RbGa3 in I-4m2 by derived from G₀W₀@r2SCAN (with r2SCAN's spin-orbit coupling added) => computed mismatch between 0.95 eV and the gap by G0W0 with spin-orbit coupling 0.41 eV